Simulation summary

Within r²SCAN, CsCdPdF6 (space group Imma) is found to have a field gradient Vzz (Cs) of 3.23 ×10²¹ V/m², a field gradient's asymmetry (Cs) of 0.94, a quadrupole coupling size (Cs) of 0.268 MHz, a highest NQR line (Cs) of 0.052 MHz, a field gradient Vzz (Cd) of 10.6 ×10²¹ V/m² and a field gradient's asymmetry (Cd) of 0.78.
hcp nickel (space group P6<sub>3</sub>/mmc) was studied in r²SCAN, where its field gradient Vzz (Ni) equals -1.18 ×10²¹ V/m², its field gradient's asymmetry (Ni) equals 0.00, its quadrupole coupling size (Ni) equals 4.63 MHz and its highest NQR line (Ni) equals 2.32 MHz.
Within r²SCAN+U, SnNpNa<sub>2</sub>O<sub>6</sub> (space group P2<sub>1</sub>/c) is found to have a field gradient Vzz (Na) of -0.68 ×10²¹ V/m², a field gradient's asymmetry (Na) of 0.28, a quadrupole coupling size (Na) of 1.71 MHz, a highest NQR line (Na) of 0.864 MHz, a field gradient Vzz (Sn) of 1.23 ×10²¹ V/m² and a field gradient's asymmetry (Sn) of 0.92.
CdAs (space group Pbca) was studied in r²SCAN, where its field gradient Vzz (Cd) equals 11.2 ×10²¹ V/m², its field gradient's asymmetry (Cd) equals 0.89, its field gradient Vzz (As) equals 15.6 ×10²¹ V/m², its field gradient's asymmetry (As) equals 0.16, its quadrupole coupling size (As) equals 117 MHz and its highest NQR line (As) equals 58.7 MHz.
Zn<sub>3</sub>Ni<sub>12</sub>Hf (space group P4/mmm) was studied in r²SCAN, where its field gradient Vzz (Hf) equals 0.26 ×10²¹ V/m², its field gradient's asymmetry (Hf) equals 0.00, its quadrupole coupling size (Hf) equals 20.9 MHz and its highest NQR line (Hf) equals 4.48 MHz.
BaZrAs<sub>2</sub>O<sub>8</sub> (space group P-3) was studied in r²SCAN, where its field gradient Vzz (Ba) equals 0.71 ×10²¹ V/m², its field gradient's asymmetry (Ba) equals 0.00, its quadrupole coupling size (Ba) equals 4.06 MHz, its highest NQR line (Ba) equals 2.03 MHz, its field gradient Vzz (Zr) equals -5.29 ×10²¹ V/m² and its field gradient's asymmetry (Zr) equals 0.00.
Within r²SCAN+rVV10, Sr<sub>3</sub>SbP (space group Pnma) is found to have a field gradient Vzz (Sb) of -5.02 ×10²¹ V/m², a field gradient's asymmetry (Sb) of 0.27, a quadrupole coupling size (Sb) of 65.9 MHz, a highest NQR line (Sb) of 19.5 MHz, a field gradient Vzz (P) of 1.73 ×10²¹ V/m² and a field gradient's asymmetry (P) of 0.87.
La2YSn (space group P4/mmm) was studied in r²SCAN, where its field gradient Vzz (Sn) equals -1.62 ×10²¹ V/m² and its field gradient's asymmetry (Sn) equals 0.00.
Within r²SCAN, Ta<sub>3</sub>Sb<sub>2</sub>S<sub>6</sub> (space group P6<sub>3</sub>/mcm) is found to have a field gradient Vzz (Ta) of -11.3 ×10²¹ V/m², a field gradient's asymmetry (Ta) of 0.36, a quadrupole coupling size (Ta) of 867 MHz, a highest NQR line (Ta) of 183 MHz, a field gradient Vzz (Sb) of 31.0 ×10²¹ V/m² and a field gradient's asymmetry (Sb) of 0.00.
Within r²SCAN+rVV10, BaBAsS4 (space group Pnma) is found to have a field gradient Vzz (Ba) of -0.86 ×10²¹ V/m², a field gradient's asymmetry (Ba) of 0.21, a quadrupole coupling size (Ba) of 4.93 MHz, a highest NQR line (Ba) of 2.48 MHz, a field gradient Vzz (B) of 2.39 ×10²¹ V/m² and a field gradient's asymmetry (B) of 0.21.
Tl8TeCl6 (space group R-3) was studied in r²SCAN+rVV10, where its field gradient Vzz (Te) equals 15.6 ×10²¹ V/m², its field gradient's asymmetry (Te) equals 0.00, its field gradient Vzz (Cl) equals -2.86 ×10²¹ V/m², its field gradient's asymmetry (Cl) equals 0.85, its quadrupole coupling size (Cl) equals 5.64 MHz and its highest NQR line (Cl) equals 3.15 MHz.
Within r²SCAN+rVV10, Zn<sub>3</sub>SrSb<sub>3</sub> (space group P6<sub>3</sub>/m) is found to have a field gradient Vzz (Sr) of -2.73 ×10²¹ V/m², a field gradient's asymmetry (Sr) of 0.00, a quadrupole coupling size (Sr) of 20.1 MHz, a highest NQR line (Sr) of 3.36 MHz, a field gradient Vzz (Zn) of 1.95 ×10²¹ V/m² and a field gradient's asymmetry (Zn) of 0.15.
Within r²SCAN+rVV10, Ca<sub>3</sub>TeS<sub>2</sub> (space group Immm) is found to have a field gradient Vzz (Te) of 5.07 ×10²¹ V/m², a field gradient's asymmetry (Te) of 0.13, a field gradient Vzz (S) of 0.84 ×10²¹ V/m², a field gradient's asymmetry (S) of 0.89, a quadrupole coupling size (S) of 1.41 MHz and a highest NQR line (S) of 0.793 MHz.
Within r²SCAN+rVV10, FeLa (space group R-3m) is found to have a field gradient Vzz (La) of 9.60 ×10²¹ V/m², a field gradient's asymmetry (La) of 0.00, a quadrupole coupling size (La) of 47.8 MHz, a highest NQR line (La) of 10.2 MHz, a field gradient Vzz (Fe) of 6.68 ×10²¹ V/m² and a field gradient's asymmetry (Fe) of 0.00.
Within r²SCAN, ZrPbLi<sub>2</sub>F<sub>8</sub> (space group I-4) is found to have a field gradient Vzz (Pb) of -2.85 ×10²¹ V/m², a field gradient's asymmetry (Pb) of 0.00, a field gradient Vzz (Zr) of 0.32 ×10²¹ V/m², a field gradient's asymmetry (Zr) of 0.00, a quadrupole coupling size (Zr) of 1.37 MHz and a highest NQR line (Zr) of 0.411 MHz.
Within r²SCAN, ZnMn<sub>4</sub>Zr<sub>5</sub> (space group P4/mmm) is found to have a field gradient Vzz (Zn) of -3.83 ×10²¹ V/m², a field gradient's asymmetry (Zn) of 0.00, a quadrupole coupling size (Zn) of 11.3 MHz and a highest NQR line (Zn) of 3.39 MHz.